Simulation summary

Q: What does DFT-HSE06 give for Zr3CuAu2Ga3Sn3 (P-1)?
A: The unit cell volume (12 atoms) is 225.7 Å³ and the volume per atom is 18.81 Å³.

Task: estimate the DFT-r2SCAN result for cubic In2Na3 (No. 199).
Answer: unit cell volume 663.4 Å³ and number of atoms in the cell 20